DFT results

rock-salt OSr (Fm-3m, no. 225) (absolute temperature 300 K) was studied in DFT-r2SCAN, where its median free path (heat carriers) equals 99 nm, its median speed (heat carriers) equals 3.2 km/s and its median lifetime (heat carriers) equals 27 ps. Within r²SCAN+rVV10, AuSbTe (C2/c) (at 600 K) is found to have a median free path (heat carriers) of 18 nm, a median speed (heat carriers) of 1.4 km/s and a median lifetime (heat carriers) of 12 ps.